According to LDA+U, by the generalised Bloch theorem, Fe3CrO6 in Cm has a generalized Bloch theorem (GBT) stabilization energy of a spin spiral with respect to the lowest-energy collinear configuration of 13.0 meV per magnetic atom.
At the r2SCAN meta-GGA level, anhydrite III (anhydrous calcium sulfate) in P6_222 shows a 1D u_rms(Ca) at 0 K of 0.049 angstrom, a 1D u_rms(S) at 0 K of 0.043 angstrom and a 1D u_rms(O) at 0 K of 0.064 angstrom.